| Compound | Space group | Functional | CIELAB lightness | Color coordinate a* | b* coordinate in CIELAB colour space | C* (CIELAB color) |
|---|---|---|---|---|---|---|
| ScTiRh6 | P4/mmm | r2SCAN meta-GGA | 85 | -1 | 7 | 7 |
| orthorhombic Mg2Cu4Ga3 | No. 64 | r2SCAN meta-GGA | 85 | 5 | 1 | 5 |